Simulation summary

We ran r2SCAN+rVV10 on GeTe2 (I4/mmm) and found that its volume of the conventional unit cell is 355.3 Å³ and its number of formula units Z is 4.
We ran PET-OMat-S (machine-learned potential) on Ta2W2CN3 (Imm2) and found that its volume of the conventional unit cell (Z = 2) is 171.8 Å³ and its volume per atom is 10.74 Å³.
We ran r2SCAN on MoMn7As2 (P4mm) and found that its volume of the conventional unit cell (10 atoms) is 140.7 Å³.
We ran PBEsol on B1 In6 Sb7 (R3, no. 146) and found that its volume of the conventional unit cell (hexagonal axes) is 1324 Å³ and its number of atoms in the cell is 42.
When In1 P1 S6 Sn1 (R3, no. 146) is calculated with PBEsol, the volume of the conventional unit cell (hexagonal axes) is 546.8 Å³, the number of atoms in the cell is 27 and the volume per atom is 20.25 Å³.
We ran PET-OMat-S (machine-learned potential) on C1 Ta1 Ti1 (P3m1, no. 156) and found that its volume of the conventional unit cell is 40.65 Å³ and its number of formula units Z is 1.
We ran MS0 on Ti4In3 (P6/mmm) and found that its volume of the conventional unit cell (7 atoms) is 132.9 Å³.
When hexagonal Sc$_{3}$In (P6$_{3}$/mmc, no. 194) is calculated with PBEsol, the volume of the conventional unit cell is 178.5 Å³ and the number of formula units Z is 2.
When perovskite CsCaF$_{3}$ is calculated with PET-OMat-S (machine-learned potential), the volume of the conventional unit cell (Z = 1) is 96.19 Å³ and the volume per atom is 19.24 Å³.
When Cd3 O8 P2 (P$\bar{1}$, no. 2) is calculated with PBEsol, the volume of the conventional unit cell is 171.8 Å³, the number of atoms in the cell is 13 and the volume per atom is 13.22 Å³.
We ran r2SCAN+rVV10 on Ca3 Gd2 Pb3 (P6$_{3}$/mcm, no. 193) and found that its volume of the conventional unit cell is 508.3 Å³ and its number of atoms in the cell is 16.
When La2Ti2HfZrPt4 (C222) is calculated with rev-vdW-DF2, the volume of the conventional unit cell is 437.8 Å³ and the number of formula units Z is 2.
When Na1 O6 Zr3 (Cm, no. 8) is calculated with SevenNet-l3i5 (machine-learned potential), the volume of the conventional unit cell (Z = 2) is 268.7 Å³ and the volume per atom is 13.43 Å³.
When Al3 Ga2 P3 Se3 (Pmm2, no. 25) is calculated with HSEsol, the volume of the conventional unit cell is 241.7 Å³, the number of atoms in the cell is 11 and the volume per atom is 21.97 Å³.
When NdRh2Ge2 (I4/mmm) is calculated with MACE-MPA-0 (machine-learned potential), the volume of the conventional unit cell (10 atoms) is 184.3 Å³ and the volume per atom is 18.43 Å³.
We ran MACE-MPA-0 (machine-learned potential) on Hf4Ta3NbN4 (I4mm) and found that its volume of the conventional unit cell is 333.7 Å³, its number of formula units Z is 2 and its volume per atom is 13.90 Å³.